DFT results

r²SCAN with HSE06's shift run on non-crystalline Y0.5Ti0.26Al0.24O1.63 (remark: a learned potential made the glass) finished: theoretical E_Tauc = 4.527 eV, RI at 633 nm = 2.009
r²SCAN with HSE06's shift run on non-crystalline Si0.63Mg0.24B0.13O1.695 (remark: a learned potential made the glass) finished: theoretical E_Tauc = 6.49 eV, RI at 633 nm = 1.507
r²SCAN with HSE06's shift run on non-crystalline Ge17Sb5Si14Te64 (remark: a learned potential made the glass; this method failed a lab check: Tauc gap, between like materials) finished: theoretical E_Tauc = 0.797 eV
r²SCAN with HSE06's shift run on non-crystalline Si0.55Ca0.27Al0.18OxNy (N/(N+O) = 0.14) (remark: a learned potential made the glass) finished: theoretical E_Tauc = 5.535 eV, RI at 633 nm = 1.671
r²SCAN with HSE06's shift run on non-crystalline Si0.7P0.21Ca0.09O2.015 (remark: a learned potential made the glass) finished: theoretical E_Tauc = 7.448 eV, RI at 633 nm = 1.498
r²SCAN with HSE06's shift run on amorphous B37Al29Si25Ti9 oxide (remark: a learned potential made the glass) finished: theoretical E_Tauc = 4.157 eV, RI at 633 nm = 1.573
r²SCAN with HSE06's shift run on non-crystalline Hf0.47Ta0.33Si0.2O2.165 (remark: a learned potential made the glass) finished: theoretical E_Tauc = 4.995 eV, RI at 633 nm = 1.953
r²SCAN with HSE06's shift run on non-crystalline Ta0.61Ti0.26Al0.13O2.24 (remark: a learned potential made the glass) finished: theoretical E_Tauc = 4.428 eV, RI at 633 nm = 2.101
r²SCAN with HSE06's shift run on amorphous La51Ti32Al17 oxide (remark: a learned potential made the glass) finished: theoretical E_Tauc = 4.628 eV, RI at 633 nm = 2.074
r²SCAN with HSE06's shift run on non-crystalline As9Ge15S7Se69 (remark: a learned potential made the glass; this method failed a lab check: Tauc gap, between like materials) finished: theoretical E_Tauc = 1.788 eV
r²SCAN with HSE06's shift run on melt-quenched amorphous 89SiO₂·11TiO₂ (remark: a learned potential made the glass) finished: theoretical E_Tauc = 5.288 eV, RI at 633 nm = 1.539
r²SCAN with HSE06's shift run on non-crystalline Hf0.72La0.18Al0.1O1.86 (remark: a learned potential made the glass) finished: theoretical E_Tauc = 5.56 eV, RI at 633 nm = 2.036
r²SCAN with HSE06's shift run on non-crystalline Ge36Se35Te29 (remark: a learned potential made the glass; this method failed a lab check: Tauc gap, between like materials) finished: theoretical E_Tauc = 0.810 eV
r²SCAN with HSE06's shift run on non-crystalline Al0.72Si0.28OxNy (N/(N+O) = 0.4) (remark: a learned potential made the glass) finished: theoretical E_Tauc = 4.865 eV, RI at 633 nm = 1.821
r²SCAN with HSE06's shift run on non-crystalline Al0.71Ca0.29OxNy (N/(N+O) = 0.35) (remark: a learned potential made the glass) finished: theoretical E_Tauc = 4.138 eV, RI at 633 nm = 1.848
r²SCAN with HSE06's shift run on non-crystalline Ti0.79Pb0.21O1.79 (remark: a learned potential made the glass) finished: theoretical E_Tauc = 3.764 eV, RI at 633 nm = 2.404
r²SCAN with HSE06's shift run on non-crystalline Ge26Se74 (remark: a learned potential made the glass; this method failed a lab check: Tauc gap, between like materials) finished: theoretical E_Tauc = 1.791 eV
r²SCAN with HSE06's shift run on non-crystalline Ge23Se57Te20 (remark: a learned potential made the glass; this method failed a lab check: Tauc gap, between like materials) finished: theoretical E_Tauc = 1.376 eV
r²SCAN with HSE06's shift run on melt-quenched amorphous 50.4Nb₂O₅·17.6Ta₂O₅·31.9ZrO₂ (remark: a learned potential made the glass) finished: theoretical E_Tauc = 4.32 eV, RI at 633 nm = 2.119
r²SCAN with HSE06's shift run on amorphous La66Hf22Ti12 oxide (remark: a learned potential made the glass) finished: theoretical E_Tauc = 4.687 eV, RI at 633 nm = 2.089
r²SCAN with HSE06's shift run on non-crystalline Hf0.64Si0.23Al0.08Ti0.05O1.96 (remark: a learned potential made the glass) finished: theoretical E_Tauc = 4.93 eV, RI at 633 nm = 1.933
r²SCAN with HSE06's shift run on amorphous P11Ge6Te83 (remark: a learned potential made the glass; this method failed a lab check: Tauc gap, between like materials) finished: theoretical E_Tauc = 0.470 eV
r²SCAN with HSE06's shift run on amorphous Hf48La38Al14 oxide (remark: a learned potential made the glass) finished: theoretical E_Tauc = 5.507 eV, RI at 633 nm = 2.015
r²SCAN with HSE06's shift run on amorphous Ge37Si18Se45 (remark: a learned potential made the glass; this method failed a lab check: Tauc gap, between like materials) finished: theoretical E_Tauc = 0.971 eV
r²SCAN with HSE06's shift run on non-crystalline Ta0.71Ti0.15Sc0.14O2.285 (remark: a learned potential made the glass) finished: theoretical E_Tauc = 4.514 eV, RI at 633 nm = 2.170
r²SCAN with HSE06's shift run on non-crystalline Si0.71Na0.19Al0.1O1.665 (remark: a learned potential made the glass) finished: theoretical E_Tauc = 6.607 eV, RI at 633 nm = 1.459
r²SCAN with HSE06's shift run on non-crystalline Ge22S15Se63 (remark: a learned potential made the glass; this method failed a lab check: Tauc gap, between like materials) finished: theoretical E_Tauc = 1.937 eV
r²SCAN with HSE06's shift run on amorphous Si56Al29B15 oxynitride with 50% N (remark: a learned potential made the glass) finished: theoretical E_Tauc = 5.372 eV, RI at 633 nm = 1.805
r²SCAN with HSE06's shift run on non-crystalline As22Sb30Se31Te17 (remark: a learned potential made the glass; this method failed a lab check: Tauc gap, between like materials) finished: theoretical E_Tauc = 0.927 eV
r²SCAN with HSE06's shift run on amorphous As30Ge24Te26Se20 (remark: a learned potential made the glass; this method failed a lab check: Tauc gap, between like materials) finished: theoretical E_Tauc = 0.824 eV
r²SCAN with HSE06's shift run on non-crystalline Si0.71Al0.29OxNy (N/(N+O) = 0.65) (remark: a learned potential made the glass) finished: theoretical E_Tauc = 4.906 eV, RI at 633 nm = 1.870
r²SCAN with HSE06's shift run on non-crystalline Zr0.54Hf0.38Ba0.08OxNy (N/(N+O) = 0.25) (remark: a learned potential made the glass) finished: theoretical E_Tauc = 3.51 eV, RI at 633 nm = 2.321